Compound; Symmetry; Case; Functional; Remark; Result
Ba₃Te₂Se; P-3m1; hole transport; r2SCAN with spin–orbit coupling; -; "Seebeck coefficient α for a doping density of 1e+18/cm³ at 600 K 577 uV/K; Seebeck coefficient α for a doping density of 1e+19/cm³ at 600 K 381 uV/K; Seebeck coefficient α for a doping density of 1e+20/cm³ at 600 K 203 uV/K; Seebeck coefficient α for a doping density of 1e+21/cm³ at 600 K 86 uV/K"
MgSiO₃; Pbcn; hole transport; r2SCAN with spin–orbit coupling; -; "Seebeck coefficient α for a doping density of 1e+18/cm³ at 600 K 760 uV/K; Seebeck coefficient α for a doping density of 1e+19/cm³ at 600 K 561 uV/K; Seebeck coefficient α for a doping density of 1e+20/cm³ at 600 K 363 uV/K; Seebeck coefficient α for a doping density of 1e+21/cm³ at 600 K 165 uV/K"
ReTe₂; P-1; hole transport; HSE06 with spin–orbit coupling; -; "Seebeck coefficient α for a doping density of 1e+18/cm³ at 600 K 619 uV/K; Seebeck coefficient α for a doping density of 1e+19/cm³ at 600 K 426 uV/K; Seebeck coefficient α for a doping density of 1e+20/cm³ at 600 K 232 uV/K; Seebeck coefficient α for a doping density of 1e+21/cm³ at 600 K 63 uV/K"
AgInP₂Se₆; P-31c; conduction-band electrons; HSE06 with spin–orbit coupling; -; "Seebeck coefficient α for a doping density of 1e+18/cm³ at 600 K -388 uV/K; Seebeck coefficient α for a doping density of 1e+19/cm³ at 600 K -200 uV/K; Seebeck coefficient α for a doping density of 1e+20/cm³ at 600 K -70 uV/K"
AgNO3; R3m; electrons; HSE06 with spin–orbit coupling; -; "Seebeck coefficient α for a doping density of 1e+18/cm³ at 600 K -606 uV/K; Seebeck coefficient α for a doping density of 1e+19/cm³ at 600 K -408 uV/K; Seebeck coefficient α for a doping density of 1e+20/cm³ at 600 K -219 uV/K; Seebeck coefficient α for a doping density of 1e+21/cm³ at 600 K -78 uV/K"
C₄H₈Cl₂GeO₂; C2/c; conduction-band electrons; HSE06 with spin–orbit coupling; -; "Seebeck coefficient α for a doping density of 1e+18/cm³ at 600 K -709 uV/K; Seebeck coefficient α for a doping density of 1e+19/cm³ at 600 K -511 uV/K; Seebeck coefficient α for a doping density of 1e+20/cm³ at 600 K -315 uV/K; Seebeck coefficient α for a doping density of 1e+21/cm³ at 600 K -133 uV/K"
Ba₂Ta₂O₇; Cmcm; conduction-band electrons; HSE06 with spin–orbit coupling; -; "Seebeck coefficient α for a doping density of 1e+18/cm³ at 600 K -658 uV/K; Seebeck coefficient α for a doping density of 1e+19/cm³ at 600 K -460 uV/K; Seebeck coefficient α for a doping density of 1e+20/cm³ at 600 K -268 uV/K; Seebeck coefficient α for a doping density of 1e+21/cm³ at 600 K -114 uV/K"
LiAs; P21/c; holes; r2SCAN with spin–orbit coupling; The undoped crystal's own electrons and holes change the coefficient by 10 μV/K or more up to 10¹⁹ per cm³ at 900 K, and the second set's often at heavier doping and lower temperature too. Those values hang on the gap, and on giving electrons and holes the same relaxation time. r2SCAN usually makes a gap too narrow. HSE06 gives these bands a gap of 0.98 eV; "Seebeck coefficient α for a doping density of 1e+18/cm³ at 600 K 580 uV/K; Seebeck coefficient α for a doping density of 1e+19/cm³ at 600 K 391 uV/K; Seebeck coefficient α for a doping density of 1e+20/cm³ at 600 K 200 uV/K; Seebeck coefficient α for a doping density of 1e+21/cm³ at 600 K 66 uV/K"
Sr₂CaSe₃; P-3m1; hole transport; r2SCAN with spin–orbit coupling; -; "Seebeck coefficient α for a doping density of 1e+18/cm³ at 600 K 590 uV/K; Seebeck coefficient α for a doping density of 1e+19/cm³ at 600 K 392 uV/K; Seebeck coefficient α for a doping density of 1e+20/cm³ at 600 K 203 uV/K"
CaCl2-type CaBr₂; -; hole transport; HSE06 with spin–orbit coupling; -; "Seebeck coefficient α for a doping density of 1e+18/cm³ at 600 K 644 uV/K; Seebeck coefficient α for a doping density of 1e+19/cm³ at 600 K 447 uV/K; Seebeck coefficient α for a doping density of 1e+20/cm³ at 600 K 264 uV/K; Seebeck coefficient α for a doping density of 1e+21/cm³ at 600 K 146 uV/K"
HgGa₄As₄S; R3m; hole transport; r2SCAN with spin–orbit coupling; The undoped crystal's own electrons and holes change the coefficient by 10 μV/K or more up to 10¹⁸ per cm³ at 900 K, and the second set's often at heavier doping and lower temperature too. Those values hang on the gap, and on giving electrons and holes the same relaxation time. r2SCAN usually makes a gap too narrow. HSE06 gives these bands a gap of 1.01 eV; "Seebeck coefficient α for a doping density of 1e+18/cm³ at 600 K 500 uV/K; Seebeck coefficient α for a doping density of 1e+19/cm³ at 600 K 313 uV/K; Seebeck coefficient α for a doping density of 1e+20/cm³ at 600 K 159 uV/K; Seebeck coefficient α for a doping density of 1e+21/cm³ at 600 K 71 uV/K"
Zr2Ru3Sb2; R3m; holes; HSE06 with spin–orbit coupling; -; "Seebeck coefficient α for a doping density of 1e+18/cm³ at 600 K 561 uV/K; Seebeck coefficient α for a doping density of 1e+19/cm³ at 600 K 365 uV/K; Seebeck coefficient α for a doping density of 1e+20/cm³ at 600 K 188 uV/K; Seebeck coefficient α for a doping density of 1e+21/cm³ at 600 K 62 uV/K"
ZnAu2O4; I41/a; electrons; r2SCAN with spin–orbit coupling; The undoped crystal's own electrons and holes change the coefficient by 10 μV/K or more up to 10¹⁸ per cm³ at 900 K, and the second set's often at heavier doping and lower temperature too. Those values hang on the gap, and on giving electrons and holes the same relaxation time. r2SCAN usually makes a gap too narrow. HSE06 gives these bands a gap of 2.74 eV; "Seebeck coefficient α for a doping density of 1e+18/cm³ at 600 K -786 uV/K; Seebeck coefficient α for a doping density of 1e+19/cm³ at 600 K -588 uV/K; Seebeck coefficient α for a doping density of 1e+20/cm³ at 600 K -390 uV/K; Seebeck coefficient α for a doping density of 1e+21/cm³ at 600 K -194 uV/K"
CsCu₃O₂; P-3m1; hole transport; r2SCAN with spin–orbit coupling; -; "Seebeck coefficient α for a doping density of 1e+18/cm³ at 600 K 711 uV/K; Seebeck coefficient α for a doping density of 1e+19/cm³ at 600 K 514 uV/K; Seebeck coefficient α for a doping density of 1e+20/cm³ at 600 K 318 uV/K; Seebeck coefficient α for a doping density of 1e+21/cm³ at 600 K 138 uV/K"
ordered MgTe₀.₅Se₀.₅; P3m1; conduction-band electrons; r2SCAN with spin–orbit coupling; -; "Seebeck coefficient α for a doping density of 1e+18/cm³ at 600 K -396 uV/K; Seebeck coefficient α for a doping density of 1e+19/cm³ at 600 K -206 uV/K; Seebeck coefficient α for a doping density of 1e+20/cm³ at 600 K -67 uV/K"
Ge₃Te₂Se; Pmmn; hole transport; r2SCAN with spin–orbit coupling; The undoped crystal's own electrons and holes change the coefficient by 10 μV/K or more up to 10¹⁹ per cm³ at 600 K and up to 10²⁰ at 900 K, and the second set's often at heavier doping and lower temperature too. Those values hang on the gap, and on giving electrons and holes the same relaxation time. r2SCAN usually makes a gap too narrow. HSE06 gives these bands a gap of 0.44 eV; "Seebeck coefficient α for a doping density of 1e+19/cm³ at 600 K 246 uV/K; Seebeck coefficient α for a doping density of 1e+20/cm³ at 600 K 145 uV/K; Seebeck coefficient α for a doping density of 1e+21/cm³ at 600 K 68 uV/K"
BaPt₂S₄; P2₁/m; hole transport; HSE06 with spin–orbit coupling; -; "Seebeck coefficient α for a doping density of 1e+18/cm³ at 600 K 731 uV/K; Seebeck coefficient α for a doping density of 1e+19/cm³ at 600 K 532 uV/K; Seebeck coefficient α for a doping density of 1e+20/cm³ at 600 K 334 uV/K; Seebeck coefficient α for a doping density of 1e+21/cm³ at 600 K 139 uV/K"
Ba₂Pd(PO₄)₂; C2/m; hole transport; HSE06 with spin–orbit coupling; -; "Seebeck coefficient α for a doping density of 1e+18/cm³ at 600 K 781 uV/K; Seebeck coefficient α for a doping density of 1e+19/cm³ at 600 K 582 uV/K; Seebeck coefficient α for a doping density of 1e+20/cm³ at 600 K 383 uV/K; Seebeck coefficient α for a doping density of 1e+21/cm³ at 600 K 178 uV/K"
YRh₃C; Pm-3m; conduction-band electrons; r2SCAN with spin–orbit coupling; The undoped crystal's own electrons and holes change the coefficient by 10 μV/K or more up to 10²¹ per cm³ at 300 K, up to 10²¹ at 600 K and up to 10²¹ at 900 K, and the second set's often at heavier doping and lower temperature too. Those values hang on the overlap, and on giving electrons and holes the same relaxation time. r2SCAN can close a real gap. HSE06 gives these bands no gap; "Seebeck coefficient α for a doping density of 1e+18/cm³ at 600 K -12 uV/K; Seebeck coefficient α for a doping density of 1e+19/cm³ at 600 K -12 uV/K; Seebeck coefficient α for a doping density of 1e+20/cm³ at 600 K -14 uV/K; Seebeck coefficient α for a doping density of 1e+21/cm³ at 600 K -23 uV/K"
C₁₂H₁₆Br₂N₂Na₂O₇S₂; C2; conduction-band electrons; r2SCAN with spin–orbit coupling; The electrons are so heavy that they may hop rather than move in bands, which the calculation assumes; "Seebeck coefficient α for a doping density of 1e+18/cm³ at 600 K -776 uV/K; Seebeck coefficient α for a doping density of 1e+19/cm³ at 600 K -577 uV/K; Seebeck coefficient α for a doping density of 1e+20/cm³ at 600 K -378 uV/K; Seebeck coefficient α for a doping density of 1e+21/cm³ at 600 K -174 uV/K"
Ca2Bi2O2Se3; C2/m; holes; r2SCAN with spin–orbit coupling; The undoped crystal's own electrons and holes change the coefficient by 10 μV/K or more up to 10¹⁸ per cm³ at 900 K, and the second set's often at heavier doping and lower temperature too. Those values hang on the gap, and on giving electrons and holes the same relaxation time. r2SCAN usually makes a gap too narrow. HSE06 gives these bands a gap of 0.97 eV; "Seebeck coefficient α for a doping density of 1e+18/cm³ at 600 K 496 uV/K; Seebeck coefficient α for a doping density of 1e+19/cm³ at 600 K 305 uV/K; Seebeck coefficient α for a doping density of 1e+20/cm³ at 600 K 153 uV/K; Seebeck coefficient α for a doping density of 1e+21/cm³ at 600 K 56 uV/K"
AlGeTe; R-3m; hole transport; HSE06 with spin–orbit coupling; -; "Seebeck coefficient α for a doping density of 1e+18/cm³ at 600 K 479 uV/K; Seebeck coefficient α for a doping density of 1e+19/cm³ at 600 K 285 uV/K; Seebeck coefficient α for a doping density of 1e+20/cm³ at 600 K 119 uV/K"
La3Si3Cl2; C2/m; holes; HSE06 with spin–orbit coupling; -; "Seebeck coefficient α for a doping density of 1e+18/cm³ at 600 K -12 uV/K; Seebeck coefficient α for a doping density of 1e+19/cm³ at 600 K -12 uV/K; Seebeck coefficient α for a doping density of 1e+20/cm³ at 600 K -12 uV/K; Seebeck coefficient α for a doping density of 1e+21/cm³ at 600 K -23 uV/K"
CsC₄O₃N₂H₄I; P-1; hole transport; r2SCAN with spin–orbit coupling; -; "Seebeck coefficient α for a doping density of 1e+18/cm³ at 600 K 731 uV/K; Seebeck coefficient α for a doping density of 1e+19/cm³ at 600 K 532 uV/K; Seebeck coefficient α for a doping density of 1e+20/cm³ at 600 K 333 uV/K; Seebeck coefficient α for a doping density of 1e+21/cm³ at 600 K 131 uV/K"
α-Sr3(PO4)2; R-3m; holes; HSE06 with spin–orbit coupling; -; "Seebeck coefficient α for a doping density of 1e+18/cm³ at 600 K 784 uV/K; Seebeck coefficient α for a doping density of 1e+19/cm³ at 600 K 586 uV/K; Seebeck coefficient α for a doping density of 1e+20/cm³ at 600 K 388 uV/K; Seebeck coefficient α for a doping density of 1e+21/cm³ at 600 K 198 uV/K"
Cu₃TaTe₃Se; R3m; hole transport; r2SCAN with spin–orbit coupling; The undoped crystal's own electrons and holes change the coefficient by 10 μV/K or more up to 10¹⁸ per cm³ at 900 K, and the second set's often at heavier doping and lower temperature too. Those values hang on the gap, and on giving electrons and holes the same relaxation time. r2SCAN usually makes a gap too narrow. HSE06 gives these bands a gap of 1.60 eV; "Seebeck coefficient α for a doping density of 1e+18/cm³ at 600 K 500 uV/K; Seebeck coefficient α for a doping density of 1e+19/cm³ at 600 K 307 uV/K; Seebeck coefficient α for a doping density of 1e+20/cm³ at 600 K 154 uV/K; Seebeck coefficient α for a doping density of 1e+21/cm³ at 600 K 95 uV/K"
AlTa₃(PO₄)₆; R3; hole transport; HSE06 with spin–orbit coupling; The holes are so heavy that they may hop rather than move in bands, which the calculation assumes; "Seebeck coefficient α for a doping density of 1e+18/cm³ at 600 K 788 uV/K; Seebeck coefficient α for a doping density of 1e+19/cm³ at 600 K 590 uV/K; Seebeck coefficient α for a doping density of 1e+20/cm³ at 600 K 392 uV/K; Seebeck coefficient α for a doping density of 1e+21/cm³ at 600 K 196 uV/K"
MgGa₂TiO₆; R3; hole transport; r2SCAN with spin–orbit coupling; -; "Seebeck coefficient α for a doping density of 1e+18/cm³ at 600 K 853 uV/K; Seebeck coefficient α for a doping density of 1e+19/cm³ at 600 K 655 uV/K; Seebeck coefficient α for a doping density of 1e+20/cm³ at 600 K 457 uV/K; Seebeck coefficient α for a doping density of 1e+21/cm³ at 600 K 265 uV/K"
AsPO₅; P2₁2₁2₁; conduction-band electrons; r2SCAN with spin–orbit coupling; -; "Seebeck coefficient α for a doping density of 1e+18/cm³ at 600 K -500 uV/K; Seebeck coefficient α for a doping density of 1e+19/cm³ at 600 K -304 uV/K; Seebeck coefficient α for a doping density of 1e+20/cm³ at 600 K -129 uV/K"
Cd4SeS3; R3m; electrons; r2SCAN with spin–orbit coupling; -; "Seebeck coefficient α for a doping density of 1e+18/cm³ at 600 K -338 uV/K; Seebeck coefficient α for a doping density of 1e+19/cm³ at 600 K -158 uV/K; Seebeck coefficient α for a doping density of 1e+20/cm³ at 600 K -50 uV/K"
BaTe₃; P-42₁m; hole transport; HSE06 with spin–orbit coupling; -; "Seebeck coefficient α for a doping density of 1e+18/cm³ at 600 K 747 uV/K; Seebeck coefficient α for a doping density of 1e+19/cm³ at 600 K 549 uV/K; Seebeck coefficient α for a doping density of 1e+20/cm³ at 600 K 351 uV/K; Seebeck coefficient α for a doping density of 1e+21/cm³ at 600 K 161 uV/K"
CaB₄O₆F₂; P-1; hole transport; HSE06 with spin–orbit coupling; The holes are so heavy that they may hop rather than move in bands, which the calculation assumes; "Seebeck coefficient α for a doping density of 1e+18/cm³ at 600 K 822 uV/K; Seebeck coefficient α for a doping density of 1e+19/cm³ at 600 K 624 uV/K; Seebeck coefficient α for a doping density of 1e+20/cm³ at 600 K 425 uV/K; Seebeck coefficient α for a doping density of 1e+21/cm³ at 600 K 222 uV/K"